Computed values

compound	symmetry	theory	Weiss constant θ [K]
Na3In2CrO6	C2/m	r2SCAN+U	-20
LaCoP	I4_1md	DFT (r2SCAN)	395
Nb2Mn3Ir	C2/m	DFT (r2SCAN)	-1190
Ba4Mn3TiO12	R-3m	DFT (r2SCAN)	-236
Co3(SeO3)3·H2O	P-1	r2SCAN+U	-38
K3NiO2	P4_12_12	DFT (r2SCAN)	2.8
AgAs2O6	C2/m	DFT (r2SCAN)	-223
LiFeV(P2O7)2	P1	r2SCAN+U	-2.4